Simulation summary

Crystal	Symmetry	Method	Magnetic moment [μB per formula unit]
Na₁₀CaIn₈TiS₂₀	#3	HSE06	0.00
CsBiCuF₆ (cesium bismuth copper fluoride)	#1	r2SCAN	1.00
KCaCoCl₅ (potassium calcium cobalt chloride)	#15	r2SCAN+U+rVV10	0.00
Nb-V-Mo-Au compound NbVMoAu	#129	PBEsol	0.00